MgPt2 (space group No. 12) was studied in r2SCAN meta-GGA, where its elastic constant C46 equals 12.5 GPa.

Within r2SCAN meta-GGA, Ba2GaSn3 (space group No. 8) is found to have an elastic constant C11 of 77.5 GPa, an elastic constant C12 of 9.2 GPa, an elastic constant C13 of 20.3 GPa, an elastic constant C22 of 82.3 GPa, an elastic constant C23 of 32.6 GPa and an elastic constant C33 of 61.1 GPa.

Ba5Ga4Te4S7 (space group No. 44) was studied in r²SCAN+rVV10, where its elastic constant C11 equals 84.6 GPa, its elastic constant C12 equals 30.5 GPa, its elastic constant C13 equals 22.1 GPa, its elastic constant C22 equals 52.1 GPa, its elastic constant C23 equals 27.2 GPa and its elastic constant C33 equals 62.4 GPa.

Within r2SCAN meta-GGA, Ti3VGa2 (space group Cmmm) is found to have an elastic constant C44 of 97.7 GPa, an elastic constant C55 of 108 GPa and an elastic constant C66 of 56.0 GPa.

Within r2SCAN meta-GGA, TaAgAu (space group No. 129) is found to have an elastic constant C11 of 249 GPa, an elastic constant C12 of 107 GPa, an elastic constant C13 of 116 GPa, an elastic constant C33 of 209 GPa, an elastic constant C44 of 51.8 GPa and an elastic constant C66 of 3.3 GPa.

La4GeTe3 (space group No. 65) was studied in r²SCAN+rVV10, where its elastic constant C44 equals 18.8 GPa, its elastic constant C55 equals 65.8 GPa and its elastic constant C66 equals 18.3 GPa.

Within r2SCAN meta-GGA, TaRh2 (space group No. 62) is found to have an elastic constant C11 of 410 GPa, an elastic constant C12 of 218 GPa, an elastic constant C13 of 171 GPa, an elastic constant C22 of 285 GPa, an elastic constant C23 of 220 GPa and an elastic constant C33 of 402 GPa.

Within r²SCAN+rVV10, C6H8Na2O11S2 (space group No. 2) is found to have an elastic constant C45 of 5.1 GPa, an elastic constant C46 of 0.6 GPa and an elastic constant C56 of -0.8 GPa.